{"formula": "Sr2AlIrS5", "sg": "P2/c", "xc": "DFT-r2SCAN", "volume of the unit cell [Å³]": 1730, "number of atoms in the cell": 72, "volume per atom [Å³]": 24.03}
{"formula": "Y2LiNaS4", "sg": "Cm, monoclinic", "xc": "DFT (LDA)", "volume of the unit cell [Å³]": 321.8, "number of formula units Z": 2}